Computed values

a ZrBi(110) slab in No. 129 (film 11.2 angstroms in thickness) was studied in r2SCAN meta-GGA, where its workfunction equals 4.12 eV. Within r2SCAN meta-GGA, PbZr3 in No. 139 is found to have an electronic DOS in a window of about ±0.4 eV centered on the Fermi energy of 0.997 states/eV per atom. Within r2SCAN meta-GGA, Sr2Au3Sn4Ge in P-4m2 is found to have an imaginary part of the interband dielectric function at 3 eV of 14 and an imaginary part of the interband dielectric function at 5 eV of 5.5. vanadium triiodide (VI3) in No. 12 was studied in GGA-PBEsol, where its calculated energy gap equals 0.00 eV. When VI3 (phase not stated) is measured, the band gap is 0.6 eV (bulk).